Calculated properties

* C12H8MnN2Se3Sn (space group P-1): r2SCAN+SOC magnetic anisotropy constant 0.038 MJ/m³, magnetic anisotropy energy 0.090 meV per magnetic atom